DFT results

CsRbMg2P2 (space group P4mm, No. 99) was studied in PBEsol, where its volume of the unit cell equals 163.6 Å³ and its number of formula units Z equals 1.
Within r2SCAN, Cs4CdAs2 (space group R-3m, No. 166) is found to have a volume of the unit cell (hexagonal axes) of 1019 Å³, a number of atoms in the cell of 21 and a volume per atom of 48.52 Å³.
Within SevenNet-0 (machine-learned potential), cubic KTaO3 is found to have a volume of the unit cell (5 atoms) of 65.46 Å³ and a volume per atom of 13.09 Å³.
CaPb15O16 (space group Cm) was studied in HSE06+D3, where its volume of the unit cell (Z = 2) equals 1167 Å³.
LiReO3 (space group Im-3, No. 204) was studied in r2SCAN, where its volume of the unit cell equals 410.0 Å³ and its number of atoms in the cell equals 40.
Within SevenNet-0 (machine-learned potential), ordered Mg0.8Zn0.2S0.8Se0.2 (space group R3m, No. 160) is found to have a volume of the unit cell (hexagonal axes) of 696.1 Å³, a number of atoms in the cell of 30 and a volume per atom of 23.20 Å³.
Within r2SCAN, LiTlPbF4 (space group P2_1/m, No. 11) is found to have a volume of the unit cell of 239.7 Å³ and a number of atoms in the cell of 14.
Within PBEsol, ZnIr2S4 (space group Fd-3m) is found to have a volume of the unit cell (56 atoms) of 982.3 Å³.
Within PBEsol, FrNa2AsS4 (space group I-42m) is found to have a volume of the unit cell (Z = 2) of 453.9 Å³.
Cs4Fe2O3Te2 (space group P-3m1, No. 164) was studied in HSE06, where its volume of the unit cell equals 377.7 Å³, its number of atoms in the cell equals 11 and its volume per atom equals 34.34 Å³.
ordered Hf0.75Zr0.25SSe (space group Pm, No. 6) was studied in PBE+D3(BJ), where its volume of the unit cell equals 277.0 Å³ and its number of atoms in the cell equals 12.
Ba2As (space group I4/mmm, No. 139) was studied in GAM, where its volume of the unit cell (Z = 4) equals 496.9 Å³.
Within optB88-vdW, CaTlN (space group P4/nmm, No. 129) is found to have a volume of the unit cell (6 atoms) of 119.4 Å³.
ZnTiN2 (space group I-42d, No. 122) was studied in PBEsol, where its volume of the unit cell (Z = 4) equals 188.7 Å³.
SrCo2SiGe (space group I4mm) was studied in TM, where its volume of the unit cell (10 atoms) equals 163.6 Å³ and its volume per atom equals 16.36 Å³.
Within PBEsol, Sr2Sn2Se3Te3 (space group Cm) is found to have a volume of the unit cell of 626.6 Å³, a number of formula units Z of 2 and a volume per atom of 31.33 Å³.
W8Hg (space group I4/mmm, No. 139) was studied in HISS, where its volume of the unit cell equals 291.1 Å³ and its number of atoms in the cell equals 18.
V4Fe7RhSi4 (space group P-43m, No. 215) was studied in PBEsol, where its volume of the unit cell (Z = 1) equals 177.1 Å³.
Within B3LYP, Zn16Ga8PO16N7 (space group Pm, No. 6) is found to have a volume of the unit cell (48 atoms) of 597.1 Å³.
Sc6Ga2O (space group Fm-3m, No. 225) was studied in LDA, where its volume of the unit cell equals 623.6 Å³ and its number of formula units Z equals 4.
KGaSi (space group P6_3/mmc, No. 194) was studied in r2SCAN, where its volume of the unit cell (Z = 2) equals 162.1 Å³ and its volume per atom equals 27.01 Å³.
Cs2Mg3SnP4 (space group Cm, No. 8) was studied in HSE06, where its volume of the unit cell equals 559.2 Å³ and its number of formula units Z equals 2.
Within WC, hexagonal diamond Si is found to have a volume of the unit cell of 81.18 Å³, a number of atoms in the cell of 4 and a volume per atom of 20.30 Å³.
rock salt SnS (space group Fm-3m, No. 225) was studied in PET-OMAD-S (machine-learned potential), where its volume of the unit cell (Z = 4) equals 189.0 Å³ and its volume per atom equals 23.63 Å³.